At the PBE0 level, the F-P pair (F_{O}–P_{Si}) in zircon-type HfSiO4 shows an Eb (isolated defects minus complex) for F_{O}^{+1} + P_{Si}^{+1} ⇌ (F_{O}–P_{Si})^{+2} of -1.22 eV. According to DFT (r2SCAN), Ca5Mg2Zn (Pbam) has a bulk modulus B0 of 24 GPa. At the DFT (r2SCAN) level, the Rh-Ir-Pt compound Rh2IrPt6 (No. 2) shows a mean Bader charge on rhodium atoms of 0.27 e, a mean Bader charge on iridium atoms of 0.13 e and a mean Bader charge on platinum atoms of -0.11 e. At the DFT (r2SCAN) level, MgZnHg4Se4Te2 (No. 8) shows a mean atomic volume of 30 Å³ per atom. At the DFT (r2SCAN) level, the silver rhenium oxide Ag3ReO6 (No. 148) shows a mean atomic volume of 13 Å³ per atom. At the r2SCAN+U level, the calcium manganese niobium oxide Ca2MnNbO6 (No. 14) shows a me* of 0.64 m0. According to DFT (r2SCAN), the magnesium boride MgB4 (No. 62) has a hole polaron coupling constant α of 0.55 and an electron Fröhlich coupling constant of 0.73. According to hybrid DFT (HSE06), a missing N atom in La3BO3N2 (No. 62) (crystallographic site 4c, frac. coords. [0.24, 0.25, 0.3]) (remark: further charges may be stable) has a (+2/+3) charge transition level above the VBM of 1.39 eV, a (+2/+3) charge transition level below the CBM of 0.76 eV, a (+1/+2) charge transition level above the VBM of 1.43 eV and a (+1/+2) charge transition level below the CBM of 0.72 eV. According to HSE06 with spin–orbit coupling, p-type carriers in gamma-BaAlF5 (remark: The holes are so heavy that they may hop rather than move in bands, which the calculation assumes) has a S at carrier concentration 1e+18 cm⁻³ and T = 600 K of 857 μV/K, a S at carrier concentration 1e+19 cm⁻³ and T = 600 K of 658 μV/K, a S at carrier concentration 1e+20 cm⁻³ and T = 600 K of 460 μV/K and a S at carrier concentration 1e+21 cm⁻³ and T = 600 K of 265 μV/K. At the DFT (r2SCAN) level, the Sr-Mg-Ag compound Sr3Mg7Ag2 (No. 166) shows a Re εr at 633 nm wavelength of -12 and an optical dielectric constant (imaginary part, 633 nm) of 6.3. At the r2SCAN+rVV10 level, IrSbSe4 (C2/m) shows a 5d orbital population per Ir atom (occupied states) of 7.6, an iridium 5d band centre (filled states only, valence band top at zero) of -2.81 eV, a 5s orbital population per Sb atom (occupied states) of 1.6, an antimony 5s band centre (filled states only, valence band top at zero) of -9.96 eV, a 5p orbital population per Sb atom (occupied states) of 2.6 and a 4p orbital population per Se atom (occupied states) of 4.3. At the HSE06 with r2SCAN's spin-orbit shift level, HfSeS/molybdenum diselenide bilayer shows a calculated band gap of MoSe2 of 1.795 eV and a calculated band gap of HfSeS of 1.411 eV. At the PET-OMat-S (machine-learned potential) level, NaAgCdSiTe4 (No. 82) shows a mean atomic volume of 34 Å³ per atom. At the r2SCAN+U+rVV10 level, Rb2CrBr4Cl2 (Cmme) shows an energy above the ground-state hull of 66 meV/atom and a mass per unit volume of 3.95 g/cm3. At the r2SCAN with HSE06 band edges level, O incorporated on the N sublattice in lanthanum magnesium niobium nitride LaMg2NbN4 (No. 31) (Wyckoff position 4b at (0.22, 0.66, 0.61)) (remark: further charges may be stable) shows a zero-phonon energy for hole capture at a centre of charge 0 of 2.97 eV, a reorganization energy for hole capture by the q = 0 defect of 0.79 eV, a ⟨ħω⟩ (h⁺ capture, initial q = 0) of 57 meV, a lower limit on the Huang–Rhys factor for hole capture by a center of charge 0 of 13.9, a classical nonradiative hole-trapping barrier (defect charge 0 before capture) of 1.51 eV and a vertical emission energy for radiative hole capture by the 0 state of 2.18 eV. At the DFT (r2SCAN) level, Hf2NbRu3 (P4/mmm) shows a 5d orbital population per Hf atom (occupied states) of 2.9, a hafnium 5d band centre (filled states only, Fermi level at zero) of -3.42 eV, a 4d orbital population per Nb atom (occupied states) of 4.0, a niobium 4d band centre (filled states only, Fermi level at zero) of -3.45 eV, a 4d orbital population per Ru atom (occupied states) of 7.3 and a ruthenium 4d band centre (filled states only, Fermi level at zero) of -3.31 eV. According to PBE0, the In-Sr pair (In_{Hf}–Sr_{Hf}) in m-HfO2 has a metastable (-3/-2) charge transition level above the VBM of 2.06 eV. According to DFT (r2SCAN), the cesium platinum fluoride Cs2PtF6 (No. 164) has a per-axis rms displacement of Cs atoms from equilibrium at 298 K of 0.140 Å, a per-axis rms displacement of Pt atoms from equilibrium at 298 K of 0.115 Å and a per-axis rms displacement of F atoms from equilibrium at 298 K of 0.154 Å. At the DFT (r2SCAN) level, La2Pd4SnSb3 (P-4m2) shows an unscreened Drude plasma frequency ħω_p of 3.86 eV, a minimum unscreened plasma energy over polarizations of 2.94 eV, a position of the lowest plasmon resonance of 12.30 eV, a solar absorptance at zero transmittance of 46 %, a visible light transmittance of a 10 nm film of 32 % and a width of the photon-energy range with hyperbolic dispersion of 0.00 eV. At the GFN1-xTB (tight binding) level, 4H-Ag (No. 194) shows a lowest optical phonon frequency at Γ (imaginary shown as negative) of 46.17 cm-1. At the DFT (r2SCAN) level, the Hf-Cu-Zn compound Hf6CuZn5 (No. 71) shows a plasma energy of 3.07 eV, a Fermi-surface rms average of vF of 3.40 ×10⁵ m/s, a ρλ of 19.1 ×10⁻¹⁶ Ω m², a lowest plasma frequency ωp of 2.87 eV, a ħω_p (max) of 3.24 eV and a resistivity scaling figure of merit ρλ for the best axis of 17.7 ×10⁻¹⁶ Ω m². According to r2SCAN+U, NaVH3BP2O10 (No. 15) has a ratio of bulk modulus to shear modulus of 1.52, a speed of sound (longitudinal) of 6.41 km/s, a transverse sound velocity of 3.80 km/s, a Debye-averaged speed of sound of 4.21 km/s, a Debye temperature θD of 586 K and a glass limit of κ_lat of 1.7 W/m·K. According to HSE06 with spin–orbit coupling, Cu3PSe4 (I-42m) has an a-axis Seebeck coefficient αa (undoped, T = 600 K) of -206 μV/K, an a-axis Seebeck coefficient αa (undoped, T = 900 K) of -116 μV/K, an intrinsic Seebeck coefficient along the c axis at 600 K of 60 μV/K and an intrinsic Seebeck coefficient along the c axis at 900 K of 135 μV/K. At the DFT-PBEsol level, the cobalt boride CoB (No. 62) ((100) plane strained biaxially by +1.5%, remaining dimensions unchanged) shows a calculated energy gap of 0.0 eV. Experimentally, unstrained CoB (Pnma) has a band gap of 0 eV (a metal, no gap).